crystal, symmetry, system, method, result
Au1 F12 Na6, "P-1, no. 2", -, r²SCAN, density of states effective mass for electrons 16 m_e; effective conduction band density of states (300 K) 1.5e+21 cm⁻³; gap to the next-higher conduction band in the same spin channel 0.00 eV; absolute energy difference between the majority- and minority-spin conduction band edges 0.02 eV; hole density-of-states effective mass 20 m_e; valence-band effective DOS at 300 K 2.2e+21 cm⁻³
Sr3CaO4, Cmmm, -, r2SCAN+rVV10, computed bandgap 3.7 eV
LiBaInF6, P-31c, -, r²SCAN, computed bandgap 6.4 eV
As2 Hg1 O6, "P-31m, no. 162", at 300 K, r²SCAN, percentage ratio of third-order to harmonic forces under classical thermal sampling 11; percent of heat-carrying phonon scattering due to four-phonon processes 7; percentage contribution of tunneling to thermal conductivity 4